r2SCAN gives IrBiP [P21/c] (at 300 K) a median MFP of heat-carrying phonons of 130 nm, a median group velocity v_g of the heat carriers of 2.3 km/s and a median relaxation time of heat-carrying phonons of 59 ps. r2SCAN gives rhombohedral chromium sesquisulfide [R-3] (temp. 600 K) a median MFP of heat-carrying phonons of 36 nm, a median group velocity v_g of the heat carriers of 3.3 km/s and a median relaxation time of heat-carrying phonons of 11 ps. r2SCAN gives NaScP2S6 [Fdd2] (temp. 300 K) a median MFP of heat-carrying phonons of 16 nm, a median group velocity v_g of the heat carriers of 2.1 km/s and a median relaxation time of heat-carrying phonons of 7.2 ps. r2SCAN gives MgZn2O3 [Imm2] (at 600 K) a median MFP of heat-carrying phonons of 46 nm, a median group velocity v_g of the heat carriers of 3.5 km/s and a median relaxation time of heat-carrying phonons of 12 ps. r2SCAN+rVV10 gives CdSc2Se4 [Fd-3m] (temp. 300 K) a median MFP of heat-carrying phonons of 97 nm, a median group velocity v_g of the heat carriers of 2.1 km/s and a median relaxation time of heat-carrying phonons of 34 ps. r2SCAN+U gives BaMn(PO4)2 [P-3] (at 300 K) a median MFP of heat-carrying phonons of 11 nm, a median group velocity v_g of the heat carriers of 2.9 km/s and a median relaxation time of heat-carrying phonons of 4.2 ps. r2SCAN predicts that Al5C3N [P6_3mc] (temp. 300 K) has a median MFP of heat-carrying phonons of 45 nm, a median group velocity v_g of the heat carriers of 5.4 km/s and a median relaxation time of heat-carrying phonons of 9.0 ps. r2SCAN+rVV10 gives La4N2Te2S [C2/m] (temp. 600 K) a median MFP of heat-carrying phonons of 8.5 nm, a median group velocity v_g of the heat carriers of 2.0 km/s and a median relaxation time of heat-carrying phonons of 5.0 ps. r2SCAN+rVV10 gives Sr2VS4 [Pnn2] (at 300 K) a median MFP of heat-carrying phonons of 11 nm, a median group velocity v_g of the heat carriers of 2.0 km/s and a median relaxation time of heat-carrying phonons of 4.6 ps. r2SCAN+rVV10 gives Nd3AgSiSe7 [P6_3] (temp. 600 K) a median MFP of heat-carrying phonons of 11 nm, a median group velocity v_g of the heat carriers of 2.0 km/s and a median relaxation time of heat-carrying phonons of 5.8 ps. r2SCAN gives CuBS2 [P2_1] (temp. 300 K) a median MFP of heat-carrying phonons of 27 nm, a median group velocity v_g of the heat carriers of 2.9 km/s and a median relaxation time of heat-carrying phonons of 7.8 ps. r2SCAN gives TiVN2 [P4/mmm] (at 600 K) a median MFP of heat-carrying phonons of 55 nm, a median group velocity v_g of the heat carriers of 5.2 km/s and a median relaxation time of heat-carrying phonons of 9.4 ps. r2SCAN predicts that Sr2SnO2S2 [C2/m] (at 300 K) has a median MFP of heat-carrying phonons of 32 nm, a median group velocity v_g of the heat carriers of 2.6 km/s and a median relaxation time of heat-carrying phonons of 11 ps. r2SCAN predicts that ZnAlAsSe [R3m] (temp. 600 K) has a median MFP of heat-carrying phonons of 42 nm, a median group velocity v_g of the heat carriers of 2.5 km/s and a median relaxation time of heat-carrying phonons of 17 ps. r2SCAN+U predicts that gamma-cobalt metavanadate [P-1] (temp. 300 K) has a median MFP of heat-carrying phonons of 27 nm, a median group velocity v_g of the heat carriers of 3.4 km/s and a median relaxation time of heat-carrying phonons of 6.7 ps.